Computed values

[GGA-PBEsol] sulvanite-type Cu₃TaS₄: unit-cell volume (8 atoms) = 160.7 Å³
[PET-MAD-S 1.6 (machine-learned potential)] wurtzite SiC: unit cell volume = 41.49 Å³, number of atoms in the cell = 4, volume per atom = 10.37 Å³
[DFT-LDA] InGeAlTe3 (space group P3m1): unit-cell volume = 158.4 Å³, number of atoms in the cell = 6
[rVV10] CBrN (space group I4mm): unit cell volume (6 atoms) = 150.0 Å³
[r²SCAN] Mo2AlN (space group P63/mmc): unit cell volume (8 atoms) = 102.0 Å³, volume per atom = 12.75 Å³
[PET-OMat-S (machine-learned potential)] rubidium carbide RbC₈ (space group P6/mmm): conventional cell volume (9 atoms) = 125.4 Å³
[r²SCAN] β1-NiZn: unit cell volume = 23.12 Å³, number of formula units Z = 1
[DFT-LDA] cadmium mercury telluride CdHg₃Te₄ (space group R3m): unit cell volume (hexagonal axes) = 820.1 Å³, number of formula units Z = 3
[GFN1-xTB (tight binding)] aluminum arsenide AlAs: unit cell volume = 173.6 Å³, number of atoms in the cell = 8
[r2SCAN+U] FeAsO2Cl (space group P21/m): cell volume (Z = 2) = 151.6 Å³
[HSE] YCuIn3 (space group Fmm2): unit cell volume = 455.6 Å³, number of atoms in the cell = 20, volume per atom = 22.78 Å³
[r2SCAN+rVV10] Hg₈Cd₇NbTe₈S₈ (space group P1): cell volume V (Z = 1) = 954.6 Å³, volume per atom = 29.83 Å³
[r²SCAN] W2Al (space group I4/mmm): unit cell volume (6 atoms) = 93.30 Å³, volume per atom = 15.55 Å³
[r2SCAN+rVV10] InSnS₂Br (space group P2₁/m): volume of the unit cell = 276.8 Å³, number of formula units Z = 2
[GGA-PBEsol] cobalt palladium germanide CoPdGe (space group Cmcm): cell volume V (Z = 4) = 158.6 Å³
[r²SCAN] tin phosphide SnP₃ (space group R3̄m): unit-cell volume (hexagonal axes) = 510.2 Å³, number of atoms in the cell = 24
[r2SCAN+rVV10] MgSc2HfO6 (space group R3): unit cell volume (hexagonal axes) = 344.7 Å³, number of atoms in the cell = 30
[GGA-PBEsol] LaHf2CoIr (space group Cmcm): conventional cell volume (Z = 4) = 410.2 Å³
[r2SCAN+rVV10] Sr₂PbSe₂S (space group Imm2): cell volume = 349.1 Å³, number of atoms in the cell = 12
[MACE-MPA-0 (machine-learned potential)] M'-DyTaO₄ (remark: not the ground state): unit cell volume = 151.2 Å³, number of atoms in the cell = 12
[r²SCAN] intermetallic PdCu₄Ga (space group F4̄3m): unit cell volume = 307.9 Å³, number of formula units Z = 4
[r²SCAN] GeSiCSn (space group P3m1): unit-cell volume (Z = 2) = 148.3 Å³, volume per atom = 18.54 Å³
[r²SCAN] chromium manganese arsenide Cr₂Mn₃As₃ (space group I4/mmm): volume of the conventional unit cell (16 atoms) = 270.6 Å³, volume per atom = 16.91 Å³
[GGA-PBEsol] Sr2SbNbTe6 (space group P-3m1): volume of the unit cell (Z = 1) = 337.9 Å³, volume per atom = 33.79 Å³
[r2SCAN+D3(BJ)] intermetallic Ti₄Cd₃ (space group P6/mmm) (remark: doubtful): unit-cell volume = 128.0 Å³, number of atoms in the cell = 7
[MACE-MPA-0 (machine-learned potential)] scandium aluminum oxide Sc₃AlO₆ (space group R3): unit cell volume (hexagonal axes) = 331.8 Å³, number of atoms in the cell = 30
[r2SCAN+rVV10] thallium aluminum fluoride TlAlF₄ (space group C2/c): unit cell volume (24 atoms) = 318.7 Å³
[HSE06+D3] Zr2TiS4Se2 (space group P3m1): unit-cell volume (9 atoms) = 206.2 Å³
[r2SCAN+rVV10] Te₇O₁₂F₄ (space group P1): conventional cell volume = 361.3 Å³, number of formula units Z = 1
[HSE] intermetallic CuSn₄ (space group Ccce): volume of the conventional unit cell (20 atoms) = 479.7 Å³, volume per atom = 23.99 Å³
[r2SCAN+D4] Sb₂₄BAs₇S₄₈ (space group Cm): unit cell volume = 3885 Å³, number of atoms in the cell = 160
[r²SCAN] intermetallic Ag₂Au (space group C2/c): unit cell volume = 208.2 Å³, number of formula units Z = 4